Simulation summary

Formula, Space group, Case, Functional, Remark, Result
"P63/mmc Zr(0001) on Pm-3m HoRh(111), fit 4", -, -, r²SCAN+rVV10, -, separation work 3.92 J m⁻²; minimum distance across the interface d_min 2.58 Å; contact potential difference 0.401 eV
La4Zr3O12, #2, valence-band holes, HSE06 + spin-orbit coupling, -, Seebeck coefficient at 600 K and a carrier concentration of 1e+18 cm⁻³ 808 μV/K; Seebeck coefficient at 600 K and a carrier concentration of 1e+19 cm⁻³ 609 μV/K; Seebeck coefficient at 600 K and a carrier concentration of 1e+20 cm⁻³ 411 μV/K; Seebeck coefficient at 600 K and a carrier concentration of 1e+21 cm⁻³ 215 μV/K
filled skutterudite NdFe4Sb12(110), -, "outermost layer a half-occupied layer of Sb, subsurface Sb", r2SCAN, -, vacuum work function 4.69 eV
Zn4(P2S6)3, C2/m, at 300 K, r²SCAN+rVV10, -, median mean free path of heat carriers 40 nm; median speed of heat-carrying phonons 2.0 km s⁻¹; median lifetime of heat-carrying phonons 14 ps
kesterite Cu2BeSnSe4, -, "temperature: 600, carriers: electrons, doping: 19", r2SCAN, -, longitudinal elastic constant supplied to AMSET 110 GPa
Y4C2F, #74, -, HSE06, -, mean atomic volume 18.9 A^3/atom
V2WIr5, #55, 193Ir Mössbauer effect, r2SCAN, -, average Mössbauer isomer shift (IS) referenced to iridium metal 0.85 mm/s
P2Se5, #2, treated as non-magnetic, r2SCAN, -, formation energy per atom -0.02 eV/atom
C18H32CuN2O16, #2, -, r²SCAN+rVV10, -, magnetization M 0.01 μB/atom
L12 YTl3, -, -, r2SCAN, -, interband contribution to ε_2 at 3 eV 9.6; interband contribution to ε_2 at 5 eV 5.4
Ba3Au4Zn7, #12, -, r2SCAN, -, volume-specific absorption cross-section σ_abs/V of a small sphere in H₂O (400–700 nm) 20 μm²/μm³; volume-specific absorption cross-section σ_abs/V of a small sphere in H₂O (700–1350 nm) 5.1 μm²/μm³
Zn3MoN4, #31, "S_N (site 2 of 3), substitution level 1/16", HISS, doubtful, theoretical maximum gap around the Fermi energy 1.981 eV